Q: What does GW (G0W0 from r2SCAN) give for a neutral W interstitial in CaWO4 (space group C2/c) (24-atom cell)?
A: The calculated E_LUMO − E_HOMO is 2.497 eV.

Q: What does r2SCAN+rVV10 give for CaY2Te3 (space group P-3m1)?
A: The D_calc is 5.58 g/cm³, the E_hull (compound itself excluded from the hull) is 19 meV atom⁻¹, the E_coh is 4.74 eV/atom and the total density of states (TDOS) at EF is 0.39 per eV per atom.